| Formula | Symmetry | Method | Result |
|---|---|---|---|
| TaNbFe | Imma | r²SCAN | volume of the conventional unit cell (Z = 4) 186.4 Å³; volume per atom 15.53 Å³ |
| Zr2Ge | I4/mcm | r²SCAN | cell volume 240.5 Å³; number of atoms in the cell 12 |
| cubic K2WSe4 | No. 227 | r²SCAN | cell volume V 4522 Å³; number of formula units Z 8 |
| cubic MnGa2O4 | No. 227 | r²SCAN | cell volume V (56 atoms) 609.4 Å³ |
| PbGe24Si11O72 | P1 | r²SCAN | cell volume V (108 atoms) 1632 Å³ |
| tetragonal Cu8In | No. 139 | HISS | unit cell volume 233.5 Å³; number of atoms in the cell 18 |
| hexagonal Al3CP3ON6 | No. 174 | r²SCAN | unit cell volume 150.8 Å³; number of formula units Z 1 |
| cubic CaPb3Se4 | No. 221 | r2SCAN+rVV10 | cell volume 226.2 Å³; number of atoms in the cell 8; volume per atom 28.27 Å³ |
| tetragonal BaPdGeSi2 | No. 107 | GGA-PBEsol | cell volume V 199.3 Å³; number of formula units Z 2 |
| Mg2ZnWO6 | R3 | HSE | unit cell volume (hexagonal axes, 30 atoms) 315.9 Å³; volume per atom 10.53 Å³ |
| monoclinic C2H8CdI2N4Te2 | No. 14 | SevenNet-l3i5+D3(BJ) (machine-learned potential) | unit-cell volume 1284 Å³; number of formula units Z 4; volume per atom 16.90 Å³ |
| Y4RuZn3 | P4/mmm | r2SCAN-L | unit-cell volume (8 atoms) 174.7 Å³ |
| SnHfSi2O8 | Cmmm | GGA-PBEsol | volume of the unit cell (Z = 2) 241.1 Å³ |
| rhombohedral BaSr3IrS6 | No. 167 | r²SCAN | unit cell volume (hexagonal axes) 1638 Å³; number of formula units Z 6 |
| trigonal AgRh2Ir3Sb4Te8 | No. 147 | r2SCAN+rVV10 | cell volume 828.7 Å³; number of formula units Z 2 |
| trigonal V2IrNi2Si4 | No. 156 | SCAN+rVV10 | unit-cell volume (9 atoms) 125.9 Å³ |